SbOF (space group Pnma) by r²SCAN+rVV10 -> density of states effective mass of holes 5.3 m₀, effective DOS N_v (T = 300 K) 3e+20 per cm³, energy offset between the first and second valence bands 0.16 eV
Sc3P2Se (space group P63/mmc) by r2SCAN -> color coordinate L* 62, color coordinate a* 2, b* (CIELAB color) -4, chroma (C*_ab) 5
Zn2CuNi3 (space group P4/mmm) by r2SCAN -> magnitude of the Zn quadrupole coupling constant 0.643 MHz, max. NQR freq. (Zn) 0.193 MHz
Sm4Si2O7Se3 (space group I41/amd) by r2SCAN -> formation energy per atom -3.1 eV per atom
Co4HfY (space group F-43m) by r2SCAN -> Im ε_inter at ħω = 3 eV 18, Im ε_inter at ħω = 5 eV 6.3
Be in place of Ge or Si at the interface of Si0.5Ge0.5 on Si(111), 1.95×10¹⁴ per cm² by r2SCAN (remark: the alloy is an ordered stand-in) -> segregation energy from bulk Si -0.57 eV, segregation energy from bulk Si0.5Ge0.5 0.07 eV, ΔE for impurity transfer (bulk Si → bulk Si0.5Ge0.5) -0.65 eV
SnZr3 (space group I4/mmm) by r2SCAN -> theoretical energy band gap 0.0 eV; vs measured: SnZr3 (A15, Pm-3n): band gap = 0 eV (a metal, no gap)
KNaCo2Cl6 (space group C2/c) by r²SCAN+U+rVV10 -> T_CW -28 K
K2Zn(H2P2O7)2·2H2O (space group P-1), interstitial H, in the growth limit that most favours this defect by r²SCAN with HSE06 band edges -> E_form (E_F at midgap) 1.34 eV
a-Mo50Si50 by r2SCAN (remark: a learned potential made the glass) -> harmonic specific heat at 500 K 0.383 kJ/(kg K), harmonic specific heat at 600 K 0.389 kJ/(kg K)
LaMoO4 (space group C2/c), at 600 K by r²SCAN+U -> κ_lat 1.8 W/(m·K), κ_L (isotopically pure) 1.8 W/(m·K), polycrystalline lattice thermal conductivity (100 nm grain size) 1.6 W/(m·K), lattice contribution to the thermal diffusivity 0.65 mm²/s, constant-volume heat capacity 2.81 MJ/(m³ K), anharmonic linewidth/frequency (heat-capacity-weighted, %) 7.4
InAl4Sb5 (space group I-4) by HISS+SOC -> lowest Γ-point phonon frequency excluding acoustic modes (imaginary reported as negative) 74.56 cm^-1
Ba5YSe6 (space group C2/m) by r²SCAN+rVV10 -> G-modulus 26.7 GPa, Young's modulus E 67.0 GPa, Poisson's coefficient ν 0.26, crystallographic density D_x 5.19 g/cc, K 46.0 GPa, A^U 1.2
Pd3Au (space group Cmmm), under 4.5 GPa by HSE06 -> V/N 15 Å3/atom
Sn3IrLa, (100) surface slab, roughly 10 angstroms thick, using the ordered phase's crystallographic axes by PBEsol -> length of lattice vector a 4.758 Å, unit-cell edge length b 10.90 Å, ⟨d_NN⟩ 2.735 Å, thickness between the outermost atoms 7.932 Å
In2Zn2Rh3 (space group C2/m) by r2SCAN -> G-modulus 47.9 GPa, Young's modulus E 127 GPa, Poisson's coefficient ν 0.32, crystallographic density D_x 9.94 g/cc, K 101 GPa, A^U 1.6